DFT results

compound	symmetry	theory	result
CaMg2N2 (calcium magnesium nitride)	P-3m1	SevenNet-l3i5 (machine-learned potential)	conventional cell volume 67.11 Å³; number of formula units Z 1; volume per atom 13.42 Å³
monoclinic zirconia	-	revTPSS	unit cell volume (Z = 4) 141.6 Å³
Ir4ZrMg3	Im-3m	PBEsol	unit cell volume (Z = 2) 244.8 Å³
AlTiSi	Fdd2	PBE	cell volume (24 atoms) 369.2 Å³
Nb2ZnCdO7	C2	MACE-MPA-0+D3(BJ) (machine-learned potential)	unit cell volume 320.6 Å³; number of formula units Z 2
InAuLi6	R-3m	r2SCAN+rVV10	volume of the unit cell (hexagonal axes) 399.6 Å³; number of atoms in the cell 24
NiMn	P4/mmm	PBEsol	unit cell volume (2 atoms) 21.94 Å³
BAl3As4	Amm2	PBEsol	unit cell volume 328.1 Å³; number of atoms in the cell 16
Sn6Se5	C2/m	PBEsol	unit cell volume (22 atoms) 573.1 Å³; volume per atom 26.05 Å³
α-carbon tetrafluoride	-	r2SCAN+rVV10	unit-cell volume 237.7 Å³; number of formula units Z 4
B2 ZrCo	Pm-3m	PET-OMATPES (a learned potential that was trained on r2SCAN), at its own relaxed structure and not DFT's	unit cell volume (2 atoms) 33.02 Å³; volume per atom 16.51 Å³
MnAgO3	Im-3	r2SCAN+U	volume of the conventional unit cell (Z = 8) 414.0 Å³